Calculations on AgBiO3 in R-3 with r2SCAN yield a total magnetic moment of 0.00 μB per formula unit. Calculations on CrVS₃ in R3̄ with r2SCAN+rVV10 yield a M_tot per f.u. of 0.00 Bohr magnetons. Calculations on Y4ZnC2Bi in P-6m2 with r2SCAN yield a magnetic moment per formula unit of 1.19 μB. With r2SCAN, we obtain for Zr₂W₃Os in R3̄m a total magnetic moment per formula unit of 0.00 μB. With r2SCAN, we obtain for Zr3Ru2OsB3 in P2/m a magnetic moment per formula unit of 0.00 μB. Calculations on HfCrTiN₃ in P3m1 with PBEsol (remark: not the ground state) yield a net magnetic moment of 1.78 μB per formula unit. With r2SCAN, we obtain for Ag₂₄MnSb₇O₃₂ in C2 (remark: the magnetic order is undecided) a M_tot per f.u. of 4.00 Bohr magnetons. Calculations on La₃Ag in P4/mmm with r2SCAN+rVV10 yield a net magnetic moment of 0.00 μB per formula unit. Calculations on SmIn₆Ga in P4/mmm with r2SCAN (remark: 4f moments left out) yield a magnetic moment of 0.00 μB/formula unit. Calculations on VZnBr₄ in C2/m with LDA (remark: not the ground state) yield a net magnetic moment of 3.0 μB/formula unit. With r2SCAN, we obtain for MoCo₂Zn in Fm3̄m a total moment μ_tot of 2.01 μB per formula unit. With r2SCAN+rVV10, we obtain for RaTiS3 in C2221 a magnetic moment of 0.00 μB per formula unit. With r2SCAN, we obtain for W2RuSi3 in Pnma a total magnetic moment per formula unit of 0.00 μB. With r2SCAN, we obtain for CsLi17Nb18O36 in P-3 a total magnetic moment of 0.00 μB/formula unit. With r2SCAN+rVV10, we obtain for Tb3TiBi5 in Pbcm (remark: 4f moments left out; the magnetic order is undecided) a total spin moment per formula unit of 1.04 μB. Calculations on titanium tritelluride in P4/mmm with LDA (remark: another spin order may be lower) yield a magnetic moment of 1.75 μB/formula unit. Calculations on MnS2O6 in P21/c with PBE+U yield a net moment per formula unit of 0.00 μB. Calculations on Mg4FeSTe4 in I-4 with r2SCAN (remark: another spin order may be lower) yield a magnetic moment of 4.0 μB/formula unit. Calculations on RbBr₇ in Cm with r2SCAN+rVV10 yield a net magnetic moment of 0.00 μB per formula unit. Calculations on FeB2O4 in P-1 with r2SCAN+U yield a magnetic moment per formula unit of 0.00 μB. With r2SCAN+rVV10, we obtain for aluminum trichloride in C2/m a total spin moment per formula unit of 0.00 μB. Calculations on cubic perovskite SrCoO3 in Pm-3m with PBEsol+U yield a total spin moment of 3.25 μB per formula unit. With r2SCAN+U+rVV10, we obtain for Cu₂PoO₄ in I4₁/a a magnetic moment of 0.00 μB/formula unit. With PBEsol, we obtain for Pd₂FeCo in Imm2 (remark: another spin order may be lower) a net magnetic moment of 5.33 μB per formula unit. With r2SCAN+U, we obtain for Mn₂F₇ in C2/m a total magnetic moment of 7.00 μB/formula unit. Calculations on CrGe₄ in Im3̄m with LDA (remark: other calculations of this phase find no net moment) yield a total moment μ_tot of 1.59 μB per formula unit. Calculations on Ca₃NiCrO₆ in R3̄c with r2SCAN (remark: the magnetic order is undecided) yield a magnetic moment per formula unit of 0.00 μB. With r2SCAN, we obtain for Li₃Ru₂O₆ in C2/m a magnetic moment per formula unit of 0.00 μB. Calculations on VCu2Au3 in P4/mmm with r2SCAN yield a total moment μ_tot of 0.00 μB per formula unit. Calculations on Fe₂CoIn in P4/mmm with revTPSS (remark: another spin order may be lower) yield a magnetic moment of 6.57 μB/formula unit. Calculations on Sc3Ni2Al3 in P-62m with PBE yield a total magnetic moment per formula unit of 0.00 μB. With r2SCAN, we obtain for AgBa₂O₃ in Immm a magnetic moment of 0.00 μB per formula unit.